Simulation summary

We ran DFT-r2SCAN on monoclinic Ba$_2$Y$_2$Zn$_8$O$_{13}$ (Cm, No. 8) and found that its m$_e$* at 21° from [101] is 0.50 mₑ and its effective electron mass m*$_e$ (⊥ to that direction) is 0.41 mₑ. We ran r²SCAN+U on rhombohedral CeSc(BO$_3$)$_2$ (R$\bar{3}$, No. 148) and found that its m$_e$* in the ab plane is 18 mₑ and its conduction-band effective mass along c is 8.2 mₑ. We ran DFT-r2SCAN on triclinic Li$_3$BiO$_3$ (P$\bar{1}$, No. 2) and found that its m$_e$* at 4° from [10$\bar{1}$] is 1.1 mₑ, its m$_e$* at 16° from [01$\bar{1}$] is 1.7 mₑ and its m$_e$* at 11° from [110] is 4.8 mₑ. We ran DFT-r2SCAN on monoclinic CeMgS$_3$ (P2$_1$/m, No. 11) and found that its conduction-band effective mass along b is 40 mₑ. We ran DFT-r2SCAN on orthorhombic Sb$_3$PoO$_9$ (Cmcm, No. 63) and found that its conduction-band effective mass along b is 3.0 mₑ, its conduction-band effective mass along c is 3.1 mₑ and its electron mass parallel to the a-axis is 4.6 mₑ. We ran r²SCAN+U on Th2S3-type Ti2O3 (Pnma) and found that its conduction-band effective mass along c is 2.0 mₑ, its conduction-band effective mass along b is 3.3 mₑ and its electron mass parallel to the a-axis is 9.2 mₑ. When trigonal YCrWO$_6$ (P$\bar{3}$1c, No. 163) is calculated with r²SCAN+U, the m$_e$* in the ab plane is 6.5 mₑ and the conduction-band effective mass along c is 2.5 mₑ. We ran r²SCAN+rVV10 on monoclinic C$_{10}$H$_6$N$_2$S$_3$ (P2$_1$, No. 4) and found that its electron mass parallel to the a-axis is 2.2 mₑ, its conduction-band effective mass along b is 7.5 mₑ and its electron effective mass perpendicular to the ab plane is 29 mₑ. When trigonal RhSF (P3m1, No. 156) is calculated with r²SCAN+rVV10, the m$_e$* in the ab plane is 1.7 mₑ and the conduction-band effective mass along c is 1.5 mₑ. We ran r²SCAN+rVV10 on orthorhombic C$_9$H$_{14}$Cl$_3$HgN (Ama2, No. 40) and found that its electron mass parallel to the a-axis is 1.1 mₑ, its conduction-band effective mass along b is 2.5 mₑ and its conduction-band effective mass along c is 2.9 mₑ. We ran r²SCAN+rVV10 on rhombohedral Na$_2$ZnGeBr$_6$ (R3, No. 146) and found that its m$_e$* in the ab plane is 0.57 mₑ and its conduction-band effective mass along c is 4.6 mₑ. We ran DFT-r2SCAN on trigonal Al$_2$O$_3$ (P$\bar{3}$1c, No. 163) and found that its m$_e$* in the ab plane is 0.40 mₑ and its conduction-band effective mass along c is 0.44 mₑ. When orthorhombic Rb$_2$NaAgSe$_2$ (Ibam, No. 72) is calculated with r²SCAN+rVV10, the conduction-band effective mass along c is 0.23 mₑ, the conduction-band effective mass along b is 0.24 mₑ and the electron mass parallel to the a-axis is 0.24 mₑ. When NaCeTi2O6 (R32) is calculated with r²SCAN+U, the m$_e$* in the ab plane is 1.0 mₑ and the conduction-band effective mass along c is 0.91 mₑ. We ran DFT-r2SCAN on orthorhombic SrZrO$_3$ (Imma, No. 74) and found that its electron mass parallel to the a-axis is 0.44 mₑ, its conduction-band effective mass along c is 0.51 mₑ and its conduction-band effective mass along b is 3.1 mₑ. We ran r²SCAN+rVV10 on In4SiS4 (Cc) and found that its electron effective mass at 21° from c* is 0.58 mₑ, its conduction-band effective mass along b is 0.78 mₑ and its electron effective mass along [10$\bar{1}$] is 2.3 mₑ. We ran DFT-r2SCAN on monoclinic Y$_{10}$Ta$_4$O$_{25}$ (Pm, No. 6) and found that its conduction-band effective mass along b is 0.65 mₑ, its electron mass parallel to the a-axis is 1.9 mₑ and its electron effective mass perpendicular to the ab plane is 39 mₑ. When Ag8Se2S (Cm) is calculated with DFT-r2SCAN, the electron effective mass at 9° from the c axis is 0.34 mₑ, the conduction-band effective mass along b is 0.53 mₑ and the m$_e$* (9° from a*) is 0.83 mₑ. We ran r²SCAN+rVV10 on rhombohedral Cs$_4$PbCl$_6$ (R$\bar{3}$c, No. 167) and found that its m$_e$* in the ab plane is 1.1 mₑ and its conduction-band effective mass along c is 0.91 mₑ. We ran r²SCAN+U on tetragonal CoCrSbO$_6$ (P4$_2$nm, No. 102) and found that its m$_e$* in the ab plane is 5.9 mₑ. We ran r²SCAN+rVV10 on C14H10N2O (P21) and found that its m$_e$* (7° from a*) is 2.4 mₑ, its electron effective mass at 7° from the c axis is 7.8 mₑ and its conduction-band effective mass along b is 13 mₑ. When BaAs2S4 (P1) is calculated with r²SCAN+rVV10, the m$_e$* at 20° from [01$\bar{1}$] is 0.71 mₑ, the m$_e$* at 20° from [1$\bar{1}$$\bar{1}$] is 1.4 mₑ and the m$_e$* at 23° from [111] is 2.0 mₑ. When triclinic LaMnN$_3$ (P$\bar{1}$, No. 2) is calculated with DFT-r2SCAN, the m$_e$* (26° from a*) is 0.68 mₑ, the m$_e$* at 13° from [111] is 1.1 mₑ and the electron effective mass m* along a direction tilted 18° from the reciprocal axis b* is 1.7 mₑ. When C8H18N10S2 (P-1) is calculated with r²SCAN+rVV10, the electron effective mass at 4° from the a axis is 2.0 mₑ, the electron effective mass m* along a direction tilted 6° from the reciprocal axis b* is 18 mₑ and the electron effective mass at 9° from the c axis is 39 mₑ.